Simulation summary

When SbAsBr6 in R3, rhombohedral is calculated with r2SCAN+D3, the theoretical density is 3.98 g/cm3 and the signed distance to the hull of all other phases (positive above) is 23 meV atom⁻¹.
When MoVC2 in P-3m1, trigonal is calculated with r2SCAN meta-GGA, the resistivity ρ at 300 K is 45.7 uOhm cm.
We ran HSE06 hybrid DFT on CuHg2GaTe4 in I-42m, tetragonal and found that its calculated min. direct gap is 0.59 eV.
We ran r2SCAN meta-GGA on Na2PtS2 in Cmc21, orthorhombic and found that its electronic contribution to the dielectric constant is 5.75.
When Cs2Bi2Al2O7 in P-3m1, trigonal is calculated with a calculation of effective masses (r2SCAN on HSE06's structure, without spin-orbit coupling), the smallest principal effective mass of holes is 2.35 m_0, the energy separation to the next band at the valence band maximum is 0.01 eV, the minimum interband spacing to the next-higher band over near-edge electron states is 0.98 eV and the minimum splitting between the top two valence bands near the VBM is 0.00 eV.
When TlNi2Te2 in I4/mmm, tetragonal is calculated with r2SCAN+rVV10, the theoretical density is 8.48 g/cm3, the signed distance to the hull of all other phases (positive above) is 48 meV atom⁻¹, the cohesive energy of the solid is 3.62 eV per atom and the N(EF) is 0.53 per eV per atom.
We ran DFT (PBEsol) on VZrC2 in P-6m2, hexagonal (at the lattice parameters of VTaC2) and found that its product of resistivity and electron mean free path in the ab plane is 26.23 10⁻¹⁶ Ω m² and its product of resistivity and electron mean free path along the c direction is 9.455 10⁻¹⁶ Ω m².
We ran r2SCAN meta-GGA on LiSbSe2 in R-3m and found that its cell volume per atom is 23.2 Å3/atom.